[PBEsol] N₂TiZn (space group P3m1): cell volume (Z = 1) = 41.68 Å³